Computed values

We ran r2SCAN meta-GGA on LaAm5N6 (C2/m) and found that its magnitude of the N spin magnetic moment with spin-orbit coupling is 0.29 Bohr magnetons and its total spin moment (SOC included) is 29.18 μB per formula unit.
We ran r2SCAN meta-GGA on Pd4Au3Bi (I4/mmm, tetragonal) and found that its interband ε2 at 0.5 eV is 60, its interband ε2 at 0.75 eV is 55, its interband ε2 at 1 eV is 39, its interband ε2 at 1.25 eV is 30, its interband ε2 at 1.5 eV is 24 and its interband ε2 at 2 eV is 19.
When a PbS(110) (Fm-3m)/BAs(110) (F-43m) stack is calculated with r2SCAN+rVV10, the work of separation is 0.979 J/m², the shortest interatomic distance across the interface is 1.87 Å and the interface dipole potential step ΔV is -0.868 eV.
We ran MACE-MPA-0 (machine-learned potential) on Au4Ag4Sn (I4/mmm, tetragonal) and found that its Hill shear modulus is 17.34 GPa, its Young's modulus (Voigt–Reuss–Hill average) is 48.90 GPa, its second-order elastic constant C11 is 108.7 GPa, its second-order elastic constant C12 is 74.69 GPa, its second-order elastic constant C13 is 86.19 GPa and its second-order elastic constant C33 is 107.7 GPa.